First-principles data

Crystal	Symmetry	System	Method	Substitution energy [eV]
Ga₂Mo₂C	P6₃/mmc	Al dopant on a Ga site, substituted fraction x = 1/16	PBEsol	0.0
Al₂GaIn₂As₅	I4̄m2	Zn dopant on an Al site, substituted fraction x = 1/6	r²SCAN+D3(BJ)-ATM	1.3